Simulation summary

At the r2SCAN+rVV10 with independent particles and HSE06's gap level, Cs2Se2 in Pbam, orthorhombic (gap: HSE06, wavelength: 480, thickness: 500) shows a polarization anisotropy of the absorption onset of 0.09 eV, an absorption coefficient at 480 nm of 0.59 per μm, a theoretical maximum solar cell efficiency for a film 500 nm thick of 8.9 % and a high-frequency dielectric constant ε∞ in the independent-particle approximation of 4.30. According to r2SCAN with independent particles and HSE06's gap, Na2SnI4 in P-1, triclinic (gap: HSE06, wavelength: 589, thickness: 500) has a polarization anisotropy of the absorption onset of 0.87 eV, an absorption coefficient at 589 nm of 0.00 per μm, a theoretical maximum solar cell efficiency for a film 500 nm thick of 13.4 % and a high-frequency dielectric constant ε∞ in the independent-particle approximation of 4.80. At the r2SCAN with independent particles and r2SCAN's gap level, HfGeTe4 in Pmn21, orthorhombic (gap: own, wavelength: 589, thickness: 500) shows a polarization anisotropy of the absorption onset of 0.30 eV, an absorption coefficient at 589 nm of 25.09 per μm, a theoretical maximum solar cell efficiency for a film 500 nm thick of 24.4 % and a high-frequency dielectric constant ε∞ in the independent-particle approximation of 11.96. According to r2SCAN with independent particles and G0W0's gap, RbBe2PS in I4mm (gap: G0W0, wavelength: 589, thickness: 500) has a polarization anisotropy of the absorption onset of 0.17 eV, an absorption coefficient at 589 nm of 0.00 per μm, a high-frequency dielectric constant ε∞ in the independent-particle approximation of 4.88 and a Vd of 23.3.